{"formula": "CsLiBr2", "sg": "P4/nmm", "xc": "r²SCAN+rVV10", "mean net atomic charge of Cs from Bader analysis [e]": 0.84, "mean net atomic charge of Li from Bader analysis [e]": 0.90, "mean net atomic charge of Br from Bader analysis [e]": -0.87}
{"formula": "C", "sg": "Fd-3m", "case": "Ge on C's site next to interstitial H", "xc": "DFT-r2SCAN", "remark": "Ge_C–H_i(0) is lower with its parts further apart", "binding energy for (Ge_C-H_i)⁰ formed from Ge_C⁰ + H_i⁰ (energy cost of separating the pair) [eV]": -0.36}
{"formula": "LiSH", "sg": "Pmc2_1", "xc": "DFT-r2SCAN", "computed direct band gap [eV]": 3.98}
{"formula": "V2Te2O9", "sg": "Fdd2", "xc": "DFT-r2SCAN", "EFG V_zz (V) [×10²¹ V/m²]": -1.67, "electric field gradient asymmetry η at the vanadium nucleus": 0.36, "V quadrupolar coupling magnitude [MHz]": 2.10, "max. NQR freq. (V) [MHz]": 0.445, "EFG V_zz (Te) [×10²¹ V/m²]": -48.7, "electric field gradient asymmetry η at the tellurium nucleus": 0.29}